Task: estimate the hybrid DFT (HSE06) result for Li5CdO3 (P2/m).
Answer: enthalpy of formation -1.65 eV/atom